DFT results

WMo2S4Se2 (Cm)
functional: PBE+D3(BJ)
cell volume V (Z = 2): 325.9 Å³

Ti6GeSi2 (P-62m, hexagonal)
functional: TM
unit cell volume: 141.0 Å³
number of formula units Z: 1

BaMnGe (P4/nmm, tetragonal)
functional: r²SCAN
conventional cell volume: 161.5 Å³
number of formula units Z: 2

Ta2CuAl3 (R-3m, rhombohedral)
functional: EAM (force field)
remark: doubtful: it relaxed to a cell whose proportions differ from the given one's by over 8%
conventional cell volume (hexagonal axes, 18 atoms): 290.4 Å³
volume per atom: 16.13 Å³

FeIrO5 (P-1, triclinic)
functional: r²SCAN+U
unit cell volume (14 atoms): 158.8 Å³

K3BrCl2 (P-3m1)
functional: r²SCAN
unit cell volume: 196.3 Å³
number of atoms in the cell: 6

cubic barium zirconate
functional: r²SCAN
volume of the unit cell (5 atoms): 74.35 Å³

Ca2SnSiO6 (C2/m, monoclinic)
functional: MACE-MPA-0 (machine-learned potential)
volume of the conventional unit cell (20 atoms): 223.3 Å³

GeSiC2 (P3m1)
functional: PET-OMat-S+D3(BJ) (machine-learned potential)
volume of the unit cell: 88.62 Å³
number of atoms in the cell: 8

ScInGaBN4 (P2/m)
functional: PET-OMat-S (machine-learned potential)
volume of the conventional unit cell: 107.5 Å³
number of formula units Z: 1
volume per atom: 13.44 Å³

BaSrHfSnO6 (P4/nmm, tetragonal)
functional: PBEsol
cell volume (Z = 2): 278.1 Å³

beta-Ga2O3 (C2/m)
functional: r²SCAN
cell volume V (Z = 4): 210.0 Å³
volume per atom: 10.50 Å³